Simulation summary

When BaSrPdAg [F-43m] is calculated with r2SCAN, the energy above hull is 82 meV/atom, the cohesive energy is 3.06 eV/atom, the states at Fermi level is 0.56 per eV per atom, the unenhanced Sommerfeld coefficient is 5.28 mJ/(mol K²) and the density is 6.20 g/cm³. When Co4Cu [I4/m] is calculated with PBEsol+DMFT, the electronic heat capacity coefficient γ is 89.05 mJ/(mol K²). When ZrWIr6 [P-6m2] is calculated with r2SCAN, the energy above hull is 0.0 meV/atom, the cohesive energy is 7.64 eV/atom, the states at Fermi level is 0.39 per eV per atom, the unenhanced Sommerfeld coefficient is 7.36 mJ/(mol K²), the density is 19.84 g/cm³ and the formation energy with spin-orbit coupling is -0.577 eV/atom. When TiV2SnO [Cmcm] is calculated with PBEsol+DMFT, the electronic heat capacity coefficient γ is 10.215 mJ/(mol K²). When CoNiSi4 [P4/mmm] is calculated with r2SCAN, the energy above hull is 0.0 meV/atom, the cohesive energy is 5.10 eV/atom, the states at Fermi level is 0.17 per eV per atom, the unenhanced Sommerfeld coefficient is 2.40 mJ/(mol K²) and the density is 5.03 g/cm³. When ordered Hf2TiSi0.5Ge1.5 [Amm2] is calculated with PBEsol+DMFT, the electronic heat capacity coefficient γ is 11.095 mJ/(mol K²). We ran PBEsol+DMFT on δ′-Ti2N [I41/amd] (+2% biaxial strain in the (001) plane) and found that its electronic heat capacity coefficient γ is 4.380 mJ/(mol K²). When a (100)-oriented film of CaFeC (around 12 Å in thickness, indices relative to the ordered structure's axes, outermost Ca exchanged for Sr) is calculated with PBEsol+DMFT, the electronic heat capacity coefficient γ is 3.669 mJ/(mol K²). We ran r2SCAN on MgRu6Ga5 [Immm] and found that its energy above hull is 25 meV/atom, its cohesive energy is 4.75 eV/atom, its states at Fermi level is 0.79 per eV per atom, its unenhanced Sommerfeld coefficient is 22.2 mJ/(mol K²) and its density is 9.86 g/cm³. We ran PBEsol+DMFT on MgFeIrSn [F-43m] and found that its electronic heat capacity coefficient γ is 23.324 mJ/(mol K²). We ran r²SCAN+rVV10 on Rb3Ce2PaS6 [C2/m] and found that its energy above hull is 28 meV/atom, its cohesive energy is 5.02 eV/atom, its states at Fermi level is 0.57 per eV per atom, its unenhanced Sommerfeld coefficient is 16.1 mJ/(mol K²), its density is 4.58 g/cm³ and its formation energy with spin-orbit coupling is -1.976 eV/atom. When Sr3MgGe2O8 [C2/c] is calculated with r2SCAN, the isochoric heat capacity (50 K) is 57 J/(mol K), the isochoric heat capacity (100 K) is 139 J/(mol K), the isochoric heat capacity (200 K) is 230 J/(mol K), the isochoric heat capacity (298 K) is 274 J/(mol K), the isochoric heat capacity (600 K) is 325 J/(mol K) and the isochoric heat capacity (1000 K) is 340 J/(mol K).